First-principles data

According to HSE06 + spin-orbit coupling, n-type conduction in BaCuN [#15] has a maximum power factor divided by relaxation time at room temperature of 2.3 ×10¹⁰ W/(m K² s), a maximum power factor divided by relaxation time at 600 K of 6.0 ×10¹⁰ W/(m K² s) and a maximum power factor divided by relaxation time at 900 K of 11 ×10¹⁰ W/(m K² s).
At the r2SCAN level, Ag3Mg(AsO4)2 [P1] shows a ΔE$_{hull}$ of 112 meV per atom, a cohesive energy of 3.90 eV atom⁻¹ and a volumetric mass density of 5.01 g/cc.
At the r2SCAN level, CdNSc$_2$ [#63] shows an E$_{form}$ of -1.21 eV atom⁻¹.
At the r2SCAN level, SrAg2TiF8 [P2/m] shows a constant-volume specific heat capacity at 298 K of 0.521 J/(g K).